Simulation summary

Formula	Space group	Case	Method	Remark	Direction-averaged in-plane stress σip (positive for tension) [GPa]
Y2TaCo2	#71	+3% (001) biaxial strain	r²SCAN	doubtful	4.951
Ti2Bi	#139	+2% (100) biaxial strain	HISS	-	2.641